DFT results

formula & space group & functional & result \\
\hline
BaMgO2 & P3121 & r²SCAN & elastic constant (C11) 144 GPa; elastic constant (C12) 64.0 GPa; elastic constant (C13) 55.7 GPa; elastic constant (C33) 140 GPa; elastic constant (C44) 45.1 GPa; elastic constant (C14) -3.4 GPa \\
Co₂Ni₈Pt & C2/m, monoclinic & r²SCAN & elastic constant (C11) 369 GPa; elastic constant (C12) 184 GPa; elastic constant (C13) 118 GPa; elastic constant (C22) 296 GPa; elastic constant (C23) 193 GPa; elastic constant (C33) 364 GPa \\